First-principles data

Task: estimate the r2SCAN result for NaCeAu$_2$P$_2$ [P$\bar{3}$m1, #164].
Answer: net moment 0.17 μB per atom

Q: What does r2SCAN+rVV10 give for K$_2$SnHBr$_5$ [Cmc2$_1$, #36]?
A: The nearest neighbours (H–Br) is 1.45 Å, the nearest neighbours (Sn–Br) is 2.86 Å and the nearest neighbours (K–Br) is 3.19 Å.

Task: estimate the r2SCAN result for MgIrSn [P4/nmm, #129].
Answer: permittivity at 633 nm (ε1) 3.2 and permittivity at 633 nm (ε2) 19

Q: What does r2SCAN + SOC give for holes in AgCuHgGeS4 [I-4] (remark: The undoped crystal's own electrons and holes change the coefficient by 10 μV/K or more up to 10¹⁸ per cm³ at 300 K, up to 10¹⁹ at 600 K and up to 10²⁰ at 900 K, and the second set's often at heavier doping and lower temperature too. Those values, of which some even have their sign reversed, hang on the gap, and on giving electrons and holes the same relaxation time. r2SCAN usually makes a gap too narrow. HSE06 gives these bands a gap of 1.03 eV)?
A: The Seebeck coefficient at 900 K (doping 1e+18 per cm³) is -110 μV/K, the Seebeck coefficient at 900 K (doping 1e+19 per cm³) is -22 μV/K, the Seebeck coefficient at 900 K (doping 1e+20 per cm³) is 326 μV/K and the Seebeck coefficient at 900 K (doping 1e+21 per cm³) is 188 μV/K.

Q: What does r2SCAN give for SiP$_2$O$_7$ [P2$_1$/c, #14] (at 600 K)?
A: The lattice thermal conductivity is 10 W/(m K), the isotopically pure lattice thermal conductivity is 10 W/(m K), the lattice thermal conductivity in 100 nm grains is 7.3 W/(m K), the lattice thermal diffusivity is 2.7 mm²/s, the isochoric heat capacity is 3.64 MJ/(m³ K) and the heat capacity weighted anharmonic linewidth percent of frequency is 1.6.

Q: What does r2SCAN give for In6GaSn2 [P-3m1]?
A: The volume is 26.4 Å³ per atom.

Q: What does HSE06 give for NiIrAs$_6$ [C2/m, #12]?
A: The calculated band gap with spin-orbit coupling is 0.00 eV.

Task: estimate the r2SCAN+rVV10 result for TaI2Br3 [Pmmn].
Answer: mean Bader charge (Ta) 2.09 e, mean Bader charge (I) -0.33 e and mean Bader charge (Br) -0.48 e

Q: What does r2SCAN give for Sc$_2$In$_3$N$_5$ [Imm2, #44]?
A: The mean electron mass is 0.27 electron masses.

Task: estimate the r2SCAN+U result for FrV(SO4)2 [P-3].
Answer: net moment 0.17 μB per atom

Q: What does HSE06 give for a (010) slab of FeAuSb$_4$ [P2$_1$/c, #14] (12.8 Å film) (remark: doubtful)?
A: The work function is 4.13 eV.

Q: What does HSE06 give for GeSi$_4$ [Imm2, #44]?
A: The calculated smallest direct gap is 1.357 eV.